First-principles data

compound  space group  system  theory  remark  formation energy with the Fermi level at midgap [eV]
CuNbS3  Pnma  interstitial sulfur (S_{i}), at the allowed chemical potentials that minimize its formation energy  r2SCAN with HSE06 band edges  further charges may be stable  1.56
IrSbS  Pbca  fluorine substitutional on sulfur (FS), at the allowed chemical potentials that minimize its formation energy  r2SCAN with HSE06 band edges  further charges may be stable  1.70
BaCu2Se2  Pnma  gadolinium substitutional on copper (GdCu), 4c site (0.06, 0.25, 0.89), most favorable growth conditions for this defect  r2SCAN with HSE06 band edges  further charges may be stable  4.44
orthorhombic LaTaO4  -  titanium substitutional on tantalum (TiTa), at the allowed chemical potentials that minimize its formation energy  r2SCAN with HSE06 band edges  further charges may be stable; The perfect crystal gains by a distortion that a defect or a carrier set off in another calculation, so it is probably unstable at 0 K, and these numbers are for the undistorted form  0.27
β-PbTeO3  -  tellurium on the lead site (TePb), at the allowed chemical potentials that minimize its formation energy  r2SCAN with HSE06 band edges  -  0.93
Ag2AlBS4  I-4  sulfur on the aluminum site (SAl), at the allowed chemical potentials that minimize its formation energy  r2SCAN with HSE06 band edges  -  1.68
ZnInGeAs3  Cm  Mg on In's site, in the growth that favours it most  r2SCAN+rVV10 with HSE06 band edges  -  0.48
TiS2  R-3m  Cl on S's site, in the growth that favours it most  r2SCAN+rVV10 with HSE06 band edges  -  0.13